Simulation summary

DFT-r2SCAN predicts that Mg2ZnAl3 (space group Cm, #8) has a (ρλ)_max (worst transport axis) of 20.3 ×10⁻¹⁶ Ω m².
DFT-r2SCAN gives LaPd4Au2 (space group I4/mmm, #139) a (ρλ)_max (worst transport axis) of 20.4 ×10⁻¹⁶ Ω m².
DFT-r2SCAN predicts that La3Sn5 (space group Cmcm) has a (ρλ)_max (worst transport axis) of 34.5 ×10⁻¹⁶ Ω m².
DFT-r2SCAN gives SrGa2Sn2 (space group I4/mmm, #139) a (ρλ)_max (worst transport axis) of 66.2 ×10⁻¹⁶ Ω m².
DFT-r2SCAN predicts that SrCaMg (space group I4mm) has a (ρλ)_max (worst transport axis) of 15.1 ×10⁻¹⁶ Ω m².
DFT-r2SCAN predicts that CoRu5Al6 (space group Immm, #71) has a (ρλ)_max (worst transport axis) of 10.4 ×10⁻¹⁶ Ω m².
DFT-r2SCAN gives Ac2MnN4 (space group P2_1/m, #11) a (ρλ)_max (worst transport axis) of 170 ×10⁻¹⁶ Ω m² and a current spin polarisation P of 100 %.
DFT-r2SCAN gives AgGa6Al5 (space group C2/m, #12) a (ρλ)_max (worst transport axis) of 12.9 ×10⁻¹⁶ Ω m².
DFT-r2SCAN predicts that Zr8Pd3In (space group P4/mmm, #123) has a (ρλ)_max (worst transport axis) of 25.9 ×10⁻¹⁶ Ω m².
DFT-r2SCAN gives Sc3Co2ZnIn3 (space group P-6) a (ρλ)_max (worst transport axis) of 24.0 ×10⁻¹⁶ Ω m² and a current spin polarisation P of 21 %.
DFT-r2SCAN predicts that CaMg2Ni9 (space group R-3m, #166) has a (ρλ)_max (worst transport axis) of 15.1 ×10⁻¹⁶ Ω m² and a current spin polarisation P of 29 %.
DFT-r2SCAN gives La5Co (space group C2/m, #12) a (ρλ)_max (worst transport axis) of 44.5 ×10⁻¹⁶ Ω m².
DFT-r2SCAN predicts that MgPd3Sn2 (space group C2/m) has a (ρλ)_max (worst transport axis) of 32.3 ×10⁻¹⁶ Ω m².
DFT-r2SCAN predicts that LaCu2SnN (space group Cmcm) has a (ρλ)_max (worst transport axis) of 41.9 ×10⁻¹⁶ Ω m².
DFT-r2SCAN predicts that ScZrAl2 (space group Cmmm, #65) has a (ρλ)_max (worst transport axis) of 15.7 ×10⁻¹⁶ Ω m².
DFT-r2SCAN predicts that TiNbZn (space group P4/nmm) has a (ρλ)_max (worst transport axis) of 20.8 ×10⁻¹⁶ Ω m².
r2SCAN+rVV10 gives NiPtTe3 (space group R-3m, #166) a (ρλ)_max (worst transport axis) of 52.5 ×10⁻¹⁶ Ω m².
DFT-r2SCAN gives CrMn2Fe6 (space group C2/m, #12) a (ρλ)_max (worst transport axis) of 18.5 ×10⁻¹⁶ Ω m² and a current spin polarisation P of 53 %.
DFT-r2SCAN gives Sc3ZrAl8 (space group P3m1, #156) a (ρλ)_max (worst transport axis) of 31.0 ×10⁻¹⁶ Ω m².
DFT-r2SCAN predicts that Sc5CdZn4 (space group P4/mmm, #123) has a (ρλ)_max (worst transport axis) of 17.1 ×10⁻¹⁶ Ω m².
DFT-r2SCAN predicts that AgAu5In2 (space group Pbam, #55) has a (ρλ)_max (worst transport axis) of 11.0 ×10⁻¹⁶ Ω m².
DFT-r2SCAN gives La2Pd3AgGe4 (space group P-4m2, #115) a (ρλ)_max (worst transport axis) of 22.3 ×10⁻¹⁶ Ω m².
DFT-r2SCAN predicts that Y3PdPt2Sn3 (space group P-62m, #189) has a (ρλ)_max (worst transport axis) of 39.0 ×10⁻¹⁶ Ω m².
r2SCAN+rVV10 gives SrAgVTe3 (space group P2_1/m, #11) a (ρλ)_max (worst transport axis) of 109 ×10⁻¹⁶ Ω m² and a current spin polarisation P of 81 %.
DFT-r2SCAN predicts that CsZn3F9 (space group P6/mmm, #191) has a (ρλ)_max (worst transport axis) of 28.3 ×10⁻¹⁶ Ω m².
DFT-r2SCAN predicts that Zr4PdAs (space group P4/mcc, #124) has a (ρλ)_max (worst transport axis) of 18.8 ×10⁻¹⁶ Ω m².
DFT-r2SCAN predicts that In7Sn4Bi (space group C2/m, #12) has a (ρλ)_max (worst transport axis) of 14.3 ×10⁻¹⁶ Ω m².
DFT-r2SCAN predicts that Zr2TiSn (space group P4/mmm, #123) has a (ρλ)_max (worst transport axis) of 25.5 ×10⁻¹⁶ Ω m².
DFT-r2SCAN gives Ca13Al14 (space group C2/m) a (ρλ)_max (worst transport axis) of 71.2 ×10⁻¹⁶ Ω m².
DFT-r2SCAN predicts that SrCo2In5 (space group Immm, #71) has a (ρλ)_max (worst transport axis) of 69.5 ×10⁻¹⁶ Ω m².
DFT-r2SCAN gives Ca5Pt (space group C2/m) a (ρλ)_max (worst transport axis) of 35.0 ×10⁻¹⁶ Ω m² and a current spin polarisation P of -8 %.
DFT-r2SCAN gives In3Sn3Bi (space group P-1, #2) a (ρλ)_max (worst transport axis) of 17.4 ×10⁻¹⁶ Ω m².